Simulation summary

CaGdPt2 in P4/mmm by r²SCAN => mean energy of a set of vacancies 1.14 eV
NiAl5 in I4/mcm by r²SCAN => mean energy of a set of vacancies 0.78 eV
Al3Co3Si4 in Im-3m by PBEsol => mean energy of a set of vacancies 2.12 eV
PtUGe in Pnma by r²SCAN => mean energy of a set of vacancies 1.61 eV
ScCo2Al in Fm-3m by r²SCAN => mean energy of a set of vacancies 1.36 eV
AuPt3Sb8 in R-3 by r2SCAN+rVV10 => mean energy of a set of vacancies 1.87 eV
Al3CuSc2 in R-3m by r²SCAN => mean energy of a set of vacancies 1.74 eV